Calculated properties

Pt3Sn(111)/PtCoO2(01−12) (delafossite structure)
functional: r²SCAN+rVV10
work of separation: 1.90 J/m²
work of adhesion (at most twice the metal's surface energy): 1.90 J/m²
spacing: 2.01 Å

hexagonal BaLa3S4 [P6_3/mmc, hexagonal]
functional: r²SCAN+rVV10
remark: metallic, and in good metals electrons carry most of the heat
bulk over shear modulus: 1.94
longitudinal sound speed: 4.87 km/s
transverse sound speed: 2.69 km/s
mean sound speed: 3.00 km/s
Debye temperature: 299 K
minimum lattice thermal conductivity: 0.64 W/(m K)

tetragonal CoPZr4(001) slab [P4/mcc, tetragonal], outermost layer half a layer of CoP, subsurface 4 Zr
functional: r2SCAN
surface energy: 1.79 J/m²

CaAuSn [Imm2]
functional: r2SCAN
remark: metallic, and in good metals electrons carry most of the heat
electronic thermal conductivity by Wiedemann Franz at 300 K: 21 W/(m K)
bulk over shear modulus: 1.85
longitudinal sound speed: 3.63 km/s
transverse sound speed: 2.03 km/s
mean sound speed: 2.26 km/s
Debye temperature: 233 K
minimum lattice thermal conductivity: 0.51 W/(m K)